K2ReF6 [P-3m1] by r²SCAN -> B/G 2.03, longitudinal speed of sound 3.45 km/s, transverse elastic wave velocity v_t 1.88 km/s, average sound speed v_avg 2.10 km/s, θ_D 253 K, minimum lattice thermal conductivity 0.66 W/(m·K)
KMo2SbO8 [P-1] by r²SCAN -> B/G 1.50, longitudinal speed of sound 3.55 km/s, transverse elastic wave velocity v_t 2.11 km/s, average sound speed v_avg 2.33 km/s, θ_D 278 K, minimum lattice thermal conductivity 0.69 W/(m·K)
MgFeF4 [Cmmm] by r2SCAN+U -> B/G 2.79, longitudinal speed of sound 6.56 km/s, transverse elastic wave velocity v_t 3.23 km/s, average sound speed v_avg 3.63 km/s, θ_D 477 K, minimum lattice thermal conductivity 1.4 W/(m·K)
La3Rh4Ga4 [I-43m] by r²SCAN (remark: metallic, and in good metals electrons carry most of the heat) -> B/G 3.31, longitudinal speed of sound 4.43 km/s, transverse elastic wave velocity v_t 2.06 km/s, average sound speed v_avg 2.32 km/s, θ_D 251 K, minimum lattice thermal conductivity 0.63 W/(m·K)
Ta4Ni2N [Fd-3m] by r²SCAN (remark: metallic, and in good metals electrons carry most of the heat) -> B/G 2.06, longitudinal speed of sound 5.38 km/s, transverse elastic wave velocity v_t 2.92 km/s, average sound speed v_avg 3.26 km/s, θ_D 406 K, minimum lattice thermal conductivity 1.1 W/(m·K)
Rh2O3 [R-3c] by r²SCAN -> B/G 2.24, longitudinal speed of sound 7.10 km/s, transverse elastic wave velocity v_t 3.76 km/s, average sound speed v_avg 4.20 km/s, θ_D 569 K, minimum lattice thermal conductivity 1.7 W/(m·K)
CuGeIrS4 [Imma] by r²SCAN -> B/G 1.77, longitudinal speed of sound 5.51 km/s, transverse elastic wave velocity v_t 3.13 km/s, average sound speed v_avg 3.48 km/s, θ_D 400 K, minimum lattice thermal conductivity 0.98 W/(m·K)
Ba2Cu3InGe4 [P-4m2] by r²SCAN (remark: metallic, and in good metals electrons carry most of the heat) -> B/G 1.77, longitudinal speed of sound 4.13 km/s, transverse elastic wave velocity v_t 2.35 km/s, average sound speed v_avg 2.61 km/s, θ_D 281 K, minimum lattice thermal conductivity 0.64 W/(m·K)